Simulation summary

Formula; Space group; Method; Result
CrIr; Cmmm; r²SCAN; ρλ figure of merit along the worst transport axis 24.8 ×10⁻¹⁶ Ω m²
CaAg4Al2; I4/mmm; r²SCAN; "Bader volume averaged over Ca sites 13.5 Å^3; Bader volume averaged over Ag sites 22.3 Å^3; Bader volume averaged over Al sites 13.5 Å^3"